Calculations on hexagonal ScZnTlSe3 (space group P6_3mc, hexagonal) with HSE06 yield a theoretical least direct gap of 2.16 eV, a theoretical band gap with spin-orbit coupling of 1.35 eV, a density of 6.00 g/cm³ and an energy above competing phases of 26 meV/atom. With r²SCAN, we obtain for VGe2 on SiGe(001) an interface energy of 1.11 J/m². With r2SCAN+rVV10, we obtain for the (100) surface plane of tetragonal CdBeGe2As4 (space group I-4, tetragonal) a surface ionization energy of 5.04 eV. Calculations on cubic RhMgBa2O6 (space group Fm-3m, cubic) with r²SCAN yield a volume of 13.1 Å³ per atom. Calculations on monoclinic Ni3Y2Ge2 (space group C2/m, monoclinic) with r²SCAN yield an elastic constant (C44) of 62.5 GPa, an elastic constant (C55) of 42.4 GPa, an elastic constant (C66) of 55.0 GPa, an elastic constant (C15) of -1.8 GPa, an elastic constant (C25) of -18.1 GPa and an elastic constant (C35) of 13.0 GPa. With HSE06, we obtain for orthorhombic HgCeRbTe3 (space group Cmcm, orthorhombic) a theoretical band gap of 1.79 eV. Calculations on RbLi2PBr6 (space group R-3) with optB88-vdW yield a lowest optical phonon at the zone centre (negative if imaginary) of 49.67 cm⁻¹. With r2SCAN with HSE06 band edges, we obtain for Al on Zr's site in Zr3SiO8 (space group I-42m) (site 4d at 0 0.5 0.25, in the growth that favours it most) a formation energy with Fermi level at valence band top (charge +1) of 1.77 eV, a formation energy with Fermi level at valence band top (charge 0) of 2.14 eV and a formation energy with Fermi level at valence band top (charge -1) of 3.03 eV. With HSE06 + spin-orbit coupling, we obtain for the interface of Ge1−xSnx (x = 0.125) with Ge grown on Ge(001) a theoretical second layer's gap of 0.716 eV. Calculations on amorphous Hf56Si27Al17 oxynitride with 6% N with r2SCAN+rVV10 (remark: a learned potential made the glass) yield an electronic dielectric constant of 3.67 and a static dielectric constant of 13.0. Calculations on hexagonal SnInPt2 (space group P-6m2, hexagonal) (partner: GaN(10-10)) with r2SCAN+rVV10 with HSE06's edges yield a Schottky barrier for electrons against GaN(10−10) by r2SCAN+rVV10 with HSE06's edges of 1.64 eV and a Schottky barrier for holes against GaN(10−10) by r2SCAN+rVV10 with HSE06's edges of 1.61 eV. Calculations on tetragonal ThGeS (space group I4/mmm, tetragonal) with HSE06 + spin-orbit coupling yield a undoped Seebeck coefficient (a, 300 K) of 35 μV/K, a undoped Seebeck coefficient (a, 600 K) of 56 μV/K and a undoped Seebeck coefficient (a, 900 K) of 58 μV/K. Calculations on TiC(100) on top of Si(100) with r2SCAN+rVV10 yield a shortest distance across of 1.86 Å and an interface dipole of 0.06 eV. With r²SCAN, we obtain for trigonal CdTlSbCl6 (space group P312, trigonal) a hole mass (harmonic mean over directions) of 1.750 m_e. With r²SCAN, we obtain for orthorhombic PtSiS (space group Pca2_1, orthorhombic) (at 300 K) a median free path (heat carriers) of 200 nm, a median speed (heat carriers) of 2.8 km/s and a median lifetime (heat carriers) of 68 ps. With r2SCAN+U+rVV10, we obtain for rhombohedral CrGaIn2Br6 (space group R-3, rhombohedral) a magnetic moment of 0.00 μB per atom. Calculations on monoclinic W2NaO2F9 (space group P2/c, monoclinic) with r2SCAN+rVV10 yield a formation energy of -2.87 eV per atom. Calculations on Br_Se in tetragonal ordered CdS0.25Se0.5Te0.25 (space group I-42m, tetragonal) (1 in 8) with HSE06 yield a theoretical widest gap near the Fermi level of 1.429 eV and a theoretical gap between filled and empty levels of 0.000 eV. Calculations on Ga vacancy in Ag2CdZn3Ga2S8 (space group P1) (site 1a at 0.49 0.34 1.0) with HSE06 yield a transition level above valence band (-1/-3) of 1.96 eV and a transition level below conduction band (-1/-3) of 0.70 eV. With r2SCAN + spin-orbit coupling, we obtain for p-type transport in orthorhombic ZrPbS3 (space group Pnma, orthorhombic) a highest power factor over relaxation time (300 K) of 7.9 ×10¹⁰ W/(m K² s), a highest power factor over relaxation time (600 K) of 16 ×10¹⁰ W/(m K² s) and a highest power factor over relaxation time (900 K) of 26 ×10¹⁰ W/(m K² s). Calculations on rhombohedral In2Zn2S5 (space group R3m, rhombohedral) with revPBE+D3 yield a theoretical band gap of 0.30 eV. When it is measured, the band gap is 2.5 eV (IIIa, 300 K, direct, E perpendicular to c, reflection). With r²SCAN, we obtain for orthorhombic ordered Cu2Sn0.5Ge0.5STe2 (space group Pmn2_1, orthorhombic) (2 + 2 superlattice) a formation energy of -0.21 eV per atom. Calculations on orthorhombic ZnPt2RhMg2Y3 (space group Amm2, orthorhombic) with r²SCAN yield an elastic constant (C44) of 32.1 GPa, an elastic constant (C55) of 44.7 GPa and an elastic constant (C66) of 43.8 GPa. With r2SCAN+rVV10, we obtain for RePOCl8 (space group Pnma) a field gradient Vzz (O) of 10.6 ×10²¹ V/m², a field gradient's asymmetry (O) of 0.25, a quadrupole coupling size (O) of 6.57 MHz and a highest NQR line (O) of 1.95 MHz.